trigonal HgP2 (P-3m1) by r2SCAN+D4 -> formation energy 0.0 eV atom⁻¹
hexagonal ThBeC (P63/mmc) by r2SCAN+rVV10 -> formation energy -0.3 eV atom⁻¹
tetragonal Zn2GaTaN4 (I-42m) by r²SCAN -> formation energy -0.7 eV atom⁻¹
tetragonal manganese silicon nitride (P41212) by r²SCAN -> formation energy -1.0 eV atom⁻¹
Mg5CdAs (P4/mmm) by r2SCAN+rVV10 -> formation energy -0.2 eV atom⁻¹
rhombohedral ThUO2N2 (R-3m) by r2SCAN+rVV10 -> formation energy -2.8 eV atom⁻¹
tetragonal TiVC2 (P4/mmm) by LDA (remark: doubtful: it includes the strain energy of another functional's geometry) -> formation energy -0.8 eV atom⁻¹
orthorhombic Ca2HfO4 (Pbam) by r²SCAN -> formation energy -3.5 eV atom⁻¹
triclinic RuAs2Te (P-1) by r²SCAN -> formation energy -0.3 eV atom⁻¹
hexagonal ZrNb2GeC2 (P63/mmc) by r²SCAN -> formation energy -0.7 eV atom⁻¹
tetragonal ReBeGa2 (I4/mmm) by r²SCAN -> formation energy 0.0 eV atom⁻¹
orthorhombic cobalt monoboride (Pnma) by r²SCAN (remark: doubtful: it includes the strain energy of another functional's geometry) -> formation energy -0.3 eV atom⁻¹
rhombohedral BaPb2WO6 (R-3) by HSEsol -> formation energy -1.9 eV atom⁻¹
hexagonal RbZr4N5 (P63mc) by r2SCAN+rVV10 -> formation energy -1.7 eV atom⁻¹
rhombohedral CsVF3 (R-3m) by r2SCAN+U -> formation energy -3.0 eV atom⁻¹
tetragonal InLiO (P4/mmm) by GGA-PBEsol -> formation energy -1.2 eV atom⁻¹